We ran r²SCAN on nickel(II) tungstate (P2/c, no. 13) (+1.5% biaxial strain in (010), no Poisson relaxation) (remark: not the ground state) and found that its lowest zone-center optical phonon frequency (negative if imaginary) is 89.06 1/cm. We ran r2SCAN+rVV10 shifted to the HSE06 gap on NaCa<sub>2</sub>LaSe<sub>4</sub> (P2/m, no. 10) and found that its calculated E<sub>onset</sub> − E<sub>g</sub> is 1.01 eV, its absorption threshold for vertical transitions at α = 10 μm⁻¹ is 3.46 eV, its α at 589 nm (direct transitions only) is 0.00 per μm and its theoretical maximum power conversion efficiency of a 0.5 μm thick solar cell from direct absorption is 2.8 %. We ran r2SCAN+rVV10 on a B2 SmRh(111)/tetragonal TlInTe<sub>2</sub>(100) stack (remark: this method failed a lab check: work of separation) and found that its work of interfacial separation is 1.81 J m⁻². We ran r²SCAN on YbMnSb2 (P4/nmm) and found that its absolute local spin moment on Mn including SOC is 4.04 Bohr magnetons. We ran r2SCAN with spin–orbit coupling on electron transport in barium carbonate (R3m, no. 160) and found that its peak thermoelectric power factor per relaxation time at room temperature is 6.9 ×10¹⁰ W/(m K² s), its peak thermoelectric power factor per relaxation time at 600 K is 16 ×10¹⁰ W/(m K² s) and its peak thermoelectric power factor per relaxation time at 900 K is 28 ×10¹⁰ W/(m K² s). When ZrTiCo2Sb2 (Pm) is calculated with r²SCAN, the Zr 4d PDOS per atom integrated over occupied states is 3.2, the centroid of the occupied Zr 4d PDOS (E<sub>VBM</sub> = 0) is -2.02 eV, the Ti 3d PDOS per atom integrated over occupied states is 2.9, the centroid of the occupied Ti 3d PDOS (E<sub>VBM</sub> = 0) is -1.42 eV, the Co 3d PDOS per atom integrated over occupied states is 8.1 and the centroid of the occupied Co 3d PDOS (E<sub>VBM</sub> = 0) is -1.25 eV. When sulfur(IV) oxide (P2<sub>1</sub>, no. 4) (at a pressure of 1.5 GPa) is calculated with r2SCAN+D3(BJ), the lowest zone-center optical phonon frequency (negative if imaginary) is 71.44 1/cm. When Hf3TiC2Se2 (P3m1) is calculated with r²SCAN (remark: metallic, and in good metals electrons carry most of the heat), the B/G ratio is 1.39, the longitudinal speed of sound is 5.61 km s⁻¹, the S-wave velocity V<sub>S</sub> is 3.40 km s⁻¹, the average elastic wave velocity v<sub>m</sub> is 3.76 km s⁻¹, the T<sub>D</sub> is 451 K and the lower limit of lattice thermal conductivity is 1.1 W m⁻¹ K⁻¹. When RbYCuCl<sub>5</sub> (C2/c, no. 15) is calculated with r2SCAN+rVV10, the formation energy relative to the convex hull is 55 meV atom⁻¹, the E<sub>coh</sub> per atom is 4.06 eV atom⁻¹ and the ρ<sub>calc</sub> is 3.05 g cm⁻³. We ran r²SCAN on Nb<sub>3</sub>Si<sub>2</sub> (P4/mbm, no. 127) and found that its avg. Bader charge (Nb) is 0.76 e and its avg. Bader charge (Si) is -1.15 e. When a randomly substituted solid solution of SrAg<sub>0.5</sub>Cu<sub>0.5</sub>SF (P4/nmm, no. 129) is calculated with r²SCAN (remark: The cell didn't keep the structure that is given, since its atoms moved up to 1.3 Å from their sites and the atoms of one kind of site moved 0.43 Å together, so its values are those of a distorted form), the mixing energy is 7.5 meV atom⁻¹, the Ω (regular solution model) is 0.121 eV per shared site, the ρ<sub>calc</sub> is 5.03 g cm⁻³ and the relative volume deviation from Vegard's law is 4.1 %. When Ba<sub>3</sub>Mg<sub>2</sub>Cu<sub>2</sub>As<sub>4</sub> (P-3m1, no. 164) is calculated with GGA-PBEsol, the arithmetic mean of the Voigt and Reuss shear moduli is 36.52 GPa, the Young's modulus (Voigt–Reuss–Hill average) is 89.55 GPa, the elastic stiffness constant C<sub>11</sub> is 106.4 GPa, the elastic stiffness constant C<sub>12</sub> is 32.78 GPa and the elastic stiffness constant C<sub>13</sub> is 30.33 GPa. When Ca<sub>2</sub>AgZn<sub>6</sub> (Fm-3m, no. 225) is calculated with r²SCAN, the abs. cross section per particle volume (small sphere in water, 400–700 nm) is 20 μm²/μm³ and the abs. cross section per particle volume (small sphere in water, 700–1350 nm) is 2.0 μm²/μm³. When NbV<sub>4</sub>N<sub>2</sub> (C2/m, no. 12) is calculated with r²SCAN, the CIELAB lightness L* is 81, the a* is 1, the CIELAB b* is 1 and the chroma in the CIE L*a*b* colour space is 2. We ran HSE on a randomly substituted solid solution of Zn<sub>0.25</sub>Cd<sub>0.75</sub>TiO<sub>3</sub> (R-3, no. 148) and found that its energy of the lowest conduction band near the k-point (0.09, 0.39, 0.33) above the valence-band top is 4.82 eV, its energy of the lowest conduction band near the k-point (0.13, 0.11, 0.35) above the valence-band top is 4.85 eV, its energy gap to the conduction band edge at the Γ point is 4.91 eV and its energy of the lowest conduction band near the k-point (0, 0, 0.52) above the valence-band top is 5.02 eV. When CaMg<sub>2</sub>BiP (P3m1, no. 156) is calculated with r2SCAN+rVV10, the effective mass of holes in the a–b plane is 0.35 m0 and the hole effective mass along the c axis is 1.3 m0. We ran r²SCAN on HfGa<sub>2</sub> (I4<sub>1</sub>/amd, no. 141) and found that its √⟨u²⟩ per Cartesian component for Hf at 0 K is 0.030 angstrom and its √⟨u²⟩ per Cartesian component for Ga at 0 K is 0.042 angstrom. We ran r2SCAN shifted to the HSE06 gap on Sr3MgGe2 (Ibam) and found that its calculated E<sub>onset</sub> − E<sub>g</sub> is 0.24 eV, its absorption threshold for vertical transitions at α = 10 μm⁻¹ is 1.35 eV, its α at 589 nm (direct transitions only) is 56 per μm and its theoretical maximum power conversion efficiency of a 0.5 μm thick solar cell from direct absorption is 23.5 %. We ran r²SCAN on LaSc2Rh (P4/mmm) and found that its orbital-resolved DOS at E<sub>F</sub> for La 5d (eV⁻¹ per La atom) is 1.49, its orbital-resolved DOS at E<sub>F</sub> for La 4f (eV⁻¹ per La atom) is 0.20, its orbital-resolved DOS at E<sub>F</sub> for Sc 3d (eV⁻¹ per Sc atom) is 0.79 and its orbital-resolved DOS at E<sub>F</sub> for Rh 4d (eV⁻¹ per Rh atom) is 0.49. When CaCu<sub>2</sub>Sb<sub>2</sub> (P4/nmm, no. 129) is calculated with r²SCAN, the Cu 3d PDOS per atom integrated over occupied states is 9.8, the occupied Cu 3d band center relative to the Fermi level is -3.31 eV, the Sb 5s PDOS per atom integrated over occupied states is 1.7, the occupied Sb 5s band center relative to the Fermi level is -9.76 eV, the Sb 5p PDOS per atom integrated over occupied states is 4.1 and the occupied Sb 5p band center relative to the Fermi level is -3.44 eV. We ran r²SCAN on Cs<sub>3</sub>PaU<sub>2</sub>O<sub>9</sub> (P-3m1, no. 164) and found that its heat of formation is -3.2 eV atom⁻¹. We ran r²SCAN on W<sub>2</sub>Be<sub>17</sub> (R-3m, no. 166) and found that its mean interband ε″ (800–2500 nm) is 41. When VCo<sub>3</sub>Al<sub>2</sub> (P4/mmm, no. 123) (+2.4% strain along [001], no Poisson relaxation) is calculated with DFT-LDA, the density of states N(E) averaged over approximately E<sub>F</sub> ± 0.2 eV is 1.186 states/eV per atom, the spin polarization ratio near the Fermi energy is 4.69 % and the maximum site-projected spin moment is 0.297 Bohr magnetons. We ran r²SCAN on Y<sub>8</sub>C<sub>3</sub>O<sub>2</sub> (C2/m, no. 12) and found that its mean interband ε″ (800–2500 nm) is 12.